DFT results

At the DFT (PBEsol) level, Ti₄W₃Al in Pmmm shows a conventional cell volume of 124.8 Å³, a number of atoms in the cell of 8 and a volume per atom of 15.60 Å³.
According to HSE06 hybrid DFT, ZrTi₅AlSb₂ in Amm2 has a cell volume V of 339.8 Å³ and a number of atoms in the cell of 18.
At the MACE-MPA-0 (machine-learned potential) level, Pb₂SnTe₄ in Ama2 shows a volume of the conventional unit cell of 1055 Å³, a number of formula units Z of 4 and a volume per atom of 37.66 Å³.
According to DFT-LDA, WMoSiN in Pmm2 has a unit-cell volume of 49.88 Å³, a number of atoms in the cell of 4 and a volume per atom of 12.47 Å³.
According to HSE12s, Ir₃Co in Pm-3m (remark: doubtful: a missing or small moment may come from starting with too little spin, or none) has a unit cell volume (4 atoms) of 52.13 Å³ and a volume per atom of 13.03 Å³.
At the r2SCAN meta-GGA level, Cu₇Ag in Pmmm shows a conventional cell volume (Z = 1) of 97.76 Å³ and a volume per atom of 12.22 Å³.
According to MACE-MPA-0 (machine-learned potential), AgScS₂ in R3m has a unit-cell volume (hexagonal axes) of 256.5 Å³, a number of atoms in the cell of 12 and a volume per atom of 21.38 Å³.
According to r2SCAN meta-GGA, Sr4Al6WO16 in I-43m has a volume of the unit cell of 866.2 Å³ and a number of formula units Z of 2.